Computed values

Calculations on CrSe2 (R-3m) with r2SCAN+rVV10 yield a volume of the conventional unit cell (hexagonal axes) of 187.5 Å³, a number of formula units Z of 3 and a volume per atom of 20.84 Å³.

Calculations on Hf2Mn3Al (P63/mmc) with DFT (r2SCAN) yield a volume of the conventional unit cell of 195.0 Å³ and a number of atoms in the cell of 12.

Calculations on Ti5Al3Bi (I4/mmm) with DFT (r2SCAN) yield a volume of the conventional unit cell of 629.3 Å³, a number of atoms in the cell of 36 and a volume per atom of 17.48 Å³.

Calculations on InPaO4 (P4122) with DFT (r2SCAN) yield a volume of the conventional unit cell of 611.0 Å³ and a number of atoms in the cell of 48.